First-principles data

formula  space group  method  result  measured
triclinic C10H9BrN4OS  P-1  r²SCAN+rVV10 shifted to the HSE06 gap  refractive index for 589 nm light polarised at an angle of 26° to the a-axis 1.74; principal refractive index at 589 nm (28° from b) 1.91; principal index of refraction at λ = 589 nm with vibration direction 13° from c 2.18  -
monoclinic C8H10K4O13  C2  r²SCAN+rVV10 shifted to the HSE06 gap  n(589 nm, E ⊥ ab) 1.54; na(589 nm) 1.57; n (E ∥ b, λ = 589 nm) 1.60  -
C6H4Ag2N2O5  P21/c  r²SCAN+rVV10 shifted to the HSE06 gap  principal index of refraction at λ = 589 nm with vibration direction 19° from c 1.82; refractive index for 589 nm light polarised at an angle of 42° to the a-axis 2.00; n (E ∥ b, λ = 589 nm) 2.07  -
ReCl3  R-3m  r²SCAN+rVV10 shifted to the HSE06 gap  ordinary refractive index at 589 nm 0.94; refractive index along the c axis at 589 nm 2.47  -
monoclinic HoP5O14  C2/c  r²SCAN shifted to the HSE06 gap  index of refraction for 589 nm light polarized perpendicular to the bc-plane 1.59; n (E ∥ b, λ = 589 nm) 1.61; refractive index along the c axis at 589 nm 1.62  -
trigonal CmH2Cl  P-3m1  r²SCAN+rVV10 shifted to the HSE06 gap  ordinary refractive index at 589 nm 2.35; refractive index along the c axis at 589 nm 2.17  -
orthorhombic Cs2VI2Cl4  Immm  r²SCAN+U+rVV10 shifted to the HSE06 gap  na(589 nm) 1.74; n (E ∥ b, λ = 589 nm) 1.82; refractive index along the c axis at 589 nm 1.58  -
EuCdB5O10  P21/c  r²SCAN shifted to the HSE06 gap  index of refraction for 589 nm light polarized perpendicular to the bc-plane 1.84; n (E ∥ b, λ = 589 nm) 1.88; refractive index along the c axis at 589 nm 1.90  -
GeSe  Imm2  r²SCAN+rVV10 shifted to the HSE06 gap  na(589 nm) 4.20; n (E ∥ b, λ = 589 nm) 4.56; refractive index along the c axis at 589 nm 4.00  GeSe (Pnma): refractive index 4.25 (at 589 nm)
monoclinic Na2FeAtO6  P2_1/c  r²SCAN+U shifted to the HSE06 gap  refractive index for 589 nm light polarised at an angle of 26° to the a-axis 3.29; 589 nm index of refraction with vibration direction nearly normal to (001) 3.34; principal refractive index at 589 nm (27° from b) 3.38  -
Li4CoIrO6  C2  r²SCAN+U shifted to the HSE06 gap  principal index of refraction at λ = 589 nm with vibration direction 57° from c 2.20; principal index of refraction at λ = 589 nm with vibration direction 43° from c 2.44; refractive index for 589 nm light polarised at an angle of 42° to the a-axis 2.96  -
rhombohedral Ba4La2Ti3Nb2O18  R-3m  r²SCAN shifted to the HSE06 gap  ordinary refractive index at 589 nm 2.30; refractive index along the c axis at 589 nm 2.22  -